First-principles data

| Crystal | Space group | Theory | Theoretical band gap [eV] |
|---|---|---|---|
| rhombohedral CsGeCl3 | R3m | DD-r2SCANH with spin-orbit coupling | 3.21 |
| KPtSb | P213 | HSE06 | 0.00 |
| Al₂AsBi | P3m1, #156 | PBEsol | 0.00 |
| LiBa₂CuAs₂ | P6̄m2, #187 | HSE06 | 0.94 |